Computed values

Q: What does r²SCAN give for Y₆GeS₄ (Cmcm)?
A: The reflectance (450 nm) is 39 %, the reflectance (550 nm) is 38 %, the reflectance (633 nm) is 53 % and the reflectance (650 nm) is 54 %.